## Ba<sub>2</sub>Mg<sub>3</sub>F<sub>10</sub> (C2/m, No. 12)
DFT-r2SCAN results
electron effective mass m*: 0.53 m₀

## RbInCrBr<sub>6</sub> (P312, No. 149)
r2SCAN+U+rVV10 results
electron effective mass m*: 18.00 m₀

## AgTlSnCl3F3 (P1)
DFT-PBEsol results
electron effective mass m*: 1.22 m₀

## CsGeH (P2<sub>1</sub>/m, No. 11)
r2SCAN+rVV10 results
electron effective mass m*: 0.24 m₀

## Rb2GeBr6 (Fm-3m)
r2SCAN+rVV10 results
electron effective mass m*: 0.34 m₀

## (H3O)Cl·5H2O (Pbcm)
r2SCAN+rVV10 results
electron effective mass m*: 0.49 m₀

## Y<sub>2</sub>Si<sub>2</sub>S<sub>7</sub> (C2/m, No. 12)
DFT-r2SCAN results
electron effective mass m*: 0.44 m₀

## C<sub>5</sub>N<sub>4</sub> (R3c, No. 161), +2% equibiaxial strain in (11-20)
r2SCAN+D3(BJ) results
remark: doubtful
electron effective mass m*: 2.23 m₀

## Tl2ZrF6 (P42/mnm)
DFT-r2SCAN results
electron effective mass m*: 0.92 m₀

## Bi<sub>2</sub>Po<sub>2</sub>Se (R-3m, No. 166)
r2SCAN+rVV10 results
electron effective mass m*: 0.06 m₀

## CaZn<sub>2</sub>SO<sub>6</sub> (R-3, No. 148)
r2SCAN+D3(BJ) results
electron effective mass m*: 0.40 m₀

## LiNbBr<sub>6</sub> (R-3, No. 148)
r2SCAN+rVV10 results
electron effective mass m*: 1.60 m₀

## LiVO2(IO3)2 (P21/c)
DFT-r2SCAN results
electron effective mass m*: 3.90 m₀

## Yb2ScNbO6 (Fm-3m)
DFT-r2SCAN results
electron effective mass m*: 0.60 m₀

## SiSe (Imma, No. 74)
r2SCAN+rVV10 results
electron effective mass m*: 0.30 m₀

## LiCdP (R-3m, No. 166)
DFT (LDA) results
remark: doubtful
electron effective mass m*: 0.11 m₀